Calculated properties

According to DFT-r2SCAN, a neutral Pt vacancy defect in LaPtIn intermetallic (space group P-62m) (site 1a at 0 0 0, Pt-rich) has a defect formation energy of 2.46 eV.
According to DFT-PBEsol, a neutral O vacancy defect (next to 2 Cr and 1 Mn) in MnCr₂TeO₈ (space group Cmmm) (24-atom cell, from the pure elements) (remark: not the ground state) has a defect formation energy of 3.83 eV.